Simulation summary

crystal & symmetry & case & functional & remark & result & lab value \\
\hline
ZrNbW6 & P4/mmm & - & r2SCAN & - & shortest Nb–W bond length 2.77 Å; shortest W–W distance 2.77 Å; shortest Zr–W bond length 2.80 Å & - \\
a-O66.67Si16.67Zr16.67 & - & B dopant on a Si site & HSE06 & this method missed its lab check; a learned potential made the glass & σ of the vertical level E − E_V over sites, q = 0 → -1 0.62 eV & - \\
Y5TeSe5 & C2/m & - & r2SCAN+rVV10 & - & electric field gradient V_zz at Te 1.96 ×10²¹ V/m²; asymmetry parameter of the electric field gradient at Te 0.98 & - \\
cubic HfRu(110) grown on perovskite GdGaO3(001) & - & - & r2SCAN+rVV10 & - & shortest film–substrate distance 2.03 Å; interface dipole barrier 0.81 eV & - \\
PtAlSi & P4/nmm & - & PBEsol & - & lowest ω_opt(Γ) (< 0 if imaginary) 99.63 cm-1; basal-plane resistivity due to electron-phonon scattering at 300 K 11.73 uOhm cm; 300 K lattice-scattering resistivity along c 19.17 uOhm cm; electron-phonon coupling constant λ 0.552; mean free path l_e of conduction electrons at 300 K 8.654 nm & - \\
Ti2VMoTe8 & Pmm2 & - & r2SCAN+rVV10 & - & lattice parameter a 3.666 Å; b-axis length 13.75 Å; c-axis lattice parameter 6.399 Å; theoretical density 6.503 g/cc; average nearest-neighbor distance 2.750 Å & - \\
C9H14O5 & P21 & - & r2SCAN+rVV10 & - & elastic constant C11 20.8 GPa; elastic constant C12 2.7 GPa; elastic constant C13 9.7 GPa; elastic constant C22 24.6 GPa; elastic constant C23 7.9 GPa; elastic constant C33 21.6 GPa & - \\
silver indium sulfide & R-3m & - & r2SCAN+SOC & The undoped crystal's own electrons and holes change the coefficient by 10 μV/K or more up to 10¹⁹ per cm³ at 600 K and up to 10²⁰ at 900 K, and the second set's often at heavier doping and lower temperature too. Those values, of which some even have their sign reversed, hang on the gap, and on giving electrons and holes the same relaxation time. r2SCAN usually makes a gap too narrow. HSE06 gives these bands a gap of 0.90 eV & undoped Seebeck coefficient at 300 K in the density-of-states scattering model -630 uV/K; undoped Seebeck coefficient at 600 K in the density-of-states scattering model -342 uV/K; undoped Seebeck coefficient at 900 K in the density-of-states scattering model -249 uV/K & - \\
CaLaRu2Ge2 & P4mm & - & r2SCAN & - & ε′(633 nm) 2.9; imaginary part of the dielectric constant at a wavelength of 633 nm 22 & - \\
CH3O7PrS & P43 & - & r2SCAN+rVV10 & - & elastic constant C11 91.2 GPa; elastic constant C12 10.9 GPa; elastic constant C13 28.5 GPa; elastic constant C33 102 GPa; elastic constant C44 27.5 GPa; elastic constant C66 10.4 GPa & - \\
BaB2S4 & Cc & (010) surface & r2SCAN+rVV10 & - & E_vac − E_VBM 5.66 eV & - \\
Y2MgZrO6 & P21/c & temperature: 600 K & r2SCAN & - & wavenumber below which vibrational modes carry 50% of the heat current 64 cm-1; wavenumber below which vibrational modes carry 90% of the heat current 302 cm-1 & - \\
hexagonal CsMgPO4·6H2O & - & - & r2SCAN+rVV10 & - & shortest H–O bond length 0.99 Å; shortest P–O bond length 1.54 Å; shortest Mg–O bond length 2.05 Å; shortest Cs–O bond length 3.36 Å & - \\
Pd2MnTe4 & I41/amd & Se dopant on a Te site, substituted fraction x = 1/16 & PBEsol & - & electronic DOS in a window of about ±0.4 eV centered on the Fermi energy 0.656 states/eV per atom; DOS spin polarization near E_F -11.66 %; total spin moment per cell 10.23 Bohr magnetons; largest single-site spin moment (m_max) 3.164 Bohr magnetons & - \\
Au2AsP2 & C2/m & (111) surface & r2SCAN & - & surface energy σ 0.72 J/m^2 & - \\
ScTi2N2 & P-3m1 & - & r2SCAN & - & maximum magnetic moment on an individual atom 0.29 Bohr magnetons; spontaneous magnetization 0.00 T; modulus of the electron spin polarization P(E_F) 0.00 %; energetic preference for ferromagnetism over the lowest-lying alternative ordering -7 meV per magnetic atom & - \\
C3H5BrN2O & P21/c & - & r2SCAN+rVV10 & - & electric field gradient V_zz at O 25.8 ×10²¹ V/m²; asymmetry parameter of the electric field gradient at O 0.73; magnitude of e²qQ/h at the O site 16.0 MHz; highest O NQR frequency 4.42 MHz; electric field gradient V_zz at Br 9.51 ×10²¹ V/m²; asymmetry parameter of the electric field gradient at Br 0.36 & - \\
CsLuCdSe3 & Cmcm & - & HSEsol & without LO-TO splitting & highest optical phonon frequency at Γ 219 cm-1 & - \\
AgReCl4 & P-1 & - & r2SCAN+rVV10 & - & magnitude of the Re spin magnetic moment with spin-orbit coupling 0.60 Bohr magnetons & - \\
Cd4HgTe5 & I-4 & - & PET-OMAD-S (machine-learned potential) & without LO-TO splitting & highest optical phonon frequency at Γ 154 cm-1 & - \\
CsNaNp2Cl8 & C2/m & - & r2SCAN+rVV10 & - & energy above the convex hull 64 meV per atom; cohesive energy 4.24 eV atom⁻¹; theoretical density 4.46 g/cc; formation energy per atom including spin-orbit coupling -2.346 eV atom⁻¹ & - \\
orthorhombic Fe3B & Pnma & (101) surface & r2SCAN & - & surface energy σ 2.67 J/m^2 & - \\
rock-salt HfC & Fm-3m & - & r2SCAN+D4 & - & formation energy from the elements -1.11 eV atom⁻¹ & formation enthalpy -230.1 kJ/mol (298 K) \\
FeRhSbO6 & P-31c & - & r2SCAN+U & - & bulk modulus 190 GPa & - \\
SrYAgSe3 & Cmcm & - & r2SCAN+rVV10 & - & hole effective mass along [100] 0.64 m_e; c-axis hole mass m_h,c 0.70 m_e; hole effective mass along the b axis 1.4 m_e & - \\
EuP6N12H4 & Fmm2 & - & r2SCAN & - & conduction-band density-of-states effective mass 0.63 m_e; conduction-band effective DOS at 300 K 1.3e+19 per cm³; energy distance to the next-lowest conduction band with the same spin orientation 0.22 eV; ΔE from CBM to opposite-spin CBM 0.04 eV; VB1–VB2 splitting in the spin channel of the VBM 0.00 eV & - \\
Sr5Ta4O15 & P-3m1 & - & r2SCAN & has imaginary modes & largest imaginary phonon frequency -135 cm-1; highest lattice vibrational frequency 901 cm-1 & - \\
HfCo5Al4 & P4/mmm & - & r2SCAN & - & volume per atom 12.3 Å³ per atom & - \\
cubic perovskite CsYbF3 & Pm-3m & holes & r2SCAN+SOC & The undoped crystal's own electrons and holes change the coefficient by 10 μV/K or more up to 10²¹ per cm³ at 300 K, up to 10²¹ at 600 K and up to 10²¹ at 900 K, and the second set's often at heavier doping and lower temperature too. Those values, of which some even have their sign reversed, hang on the gap, and on giving electrons and holes the same relaxation time. r2SCAN can close a real gap. HSE06 gives these bands a gap of 1.18 eV; The holes are so heavy that they may hop rather than move in bands, which the calculation assumes & thermoelectric power (TEP) at 600 K with doping of 1e+18 per cubic centimetre -35 uV/K; thermoelectric power (TEP) at 600 K with doping of 1e+19 per cubic centimetre -35 uV/K; thermoelectric power (TEP) at 600 K with doping of 1e+20 per cubic centimetre -36 uV/K; thermoelectric power (TEP) at 600 K with doping of 1e+21 per cubic centimetre -41 uV/K & - \\
hexagonal boron nitride & - & complex formed by a B antisite on the N site and a N antisite on the B site & HSE06 & - & pairing energy for E_F at midgap (isolated defects minus complex) 6.88 eV; pairing energy for neutral defects (isolated defects minus complex) 6.88 eV & - \\
CaLuF5 & C2/c & - & r2SCAN+SOC & - & energy separation of the spin-split valence bands 0.00 meV; valence-band spin-splitting coefficient α 0.00 eV Å; conduction-band spin splitting 0.00 meV; spin-splitting coefficient α for conduction electrons 0.00 eV Å & - \\
Ni5SiSb & P4/mmm & - & r2SCAN & - & D(E_F) with spin-orbit interaction 0.46 per eV per atom & - \\